DFT results

rubidium cobalt oxide (RbCoO2) [I-42d], start: HSE06 by spin-polarised G0W0 from HSE06 (with PBEsol+U's spin-orbit coupling added) → band gap by G0W0 from HSE06 with spin-orbit coupling 3.25 eV, splitting of the conduction edge between the spins by G0W0 from HSE06 with spin-orbit coupling 0.00 eV, margin from the conduction edge up to the lowest empty d level by G0W0 from HSE06 with spin-orbit coupling 0.00 eV
MnB2O4 [C2/c], start: HSE06 by spin-polarised G0W0 from HSE06 (with PBEsol+U's spin-orbit coupling added) → band gap by G0W0 from HSE06 with spin-orbit coupling 7.87 eV, splitting of the conduction edge between the spins by G0W0 from HSE06 with spin-orbit coupling 0.00 eV, margin from the conduction edge up to the lowest empty d level by G0W0 from HSE06 with spin-orbit coupling 0.37 eV
manganese titanium oxide (MnTiO3) [R3c], start: HSE06 by spin-polarised G0W0 from HSE06 (with PBE+U's spin-orbit coupling added) → band gap by G0W0 from HSE06 with spin-orbit coupling 3.98 eV, splitting of the conduction edge between the spins by G0W0 from HSE06 with spin-orbit coupling 0.00 eV, margin from the conduction edge up to the lowest empty d level by G0W0 from HSE06 with spin-orbit coupling 0.00 eV